Calculated properties

Task: estimate the PET-OMat-S (machine-learned potential) result for HfTa2C3 [P-3m1].
Answer: conventional cell volume 69.66 Å³, number of formula units Z 1 and volume per atom 11.61 Å³

Q: What does r2SCAN give for Al$_{2}$O$_{3}$ [C2/m]?
A: The conventional cell volume (30 atoms) is 271.5 Å³.

Q: What does PBEsol give for Y5CuAgBi [Fmmm]?
A: The conventional cell volume (64 atoms) is 1646 Å³ and the volume per atom is 25.72 Å³.

Q: What does PET-OMat-S+D3(BJ) (machine-learned potential) give for Ga2SeS [P3m1]?
A: The conventional cell volume is 367.1 Å³ and the number of formula units Z is 4.

Task: estimate the PET-OMat-S (machine-learned potential) result for WMoC [I-4m2].
Answer: conventional cell volume 151.8 Å³ and number of atoms in the cell 12

Q: What does r2SCAN+rVV10 give for CuNi$_{2}$Ti [P4/mmm]?
A: The conventional cell volume (4 atoms) is 47.52 Å³.

Task: estimate the LDA result for YLaO$_{3}$ [P$\bar{6}$m2].
Answer: conventional cell volume (Z = 1) 98.64 Å³

Task: estimate the r2SCAN+rVV10 result for Ga$_{2}$Ge$_{2}$AsTe [R$\bar{3}$m].
Answer: conventional cell volume (hexagonal axes) 905.4 Å³ and number of formula units Z 6